Benchmark for hexagonal VB2

Lattice thermal conductivity at 300 K. Experiment gives 42.3 W/(m K) (thermal conductivity, 300 K) and 42 W/(m K) (thermal conductivity, hexagonal). Calculations give 100 W/(m K) with r²SCAN.

Heat capacity at 300 K. Experiment gives 46.98 J/(mol K) (heat capacity, 298 K) and 48.6 J/(mol K) (heat capacity, hexagonal). Calculations give 46.47 J/(K mol VB2) with GGA-PBE, 46.2 J/(K mol VB2) with r²SCAN, quasi-harmonic to first order, at constant pressure, with the electrons' part, if any, 45.51 J/(K mol VB2) with PET-OMAD-S (machine-learned potential) and 45.57 J/(K mol VB2) with GGA-PBEsol.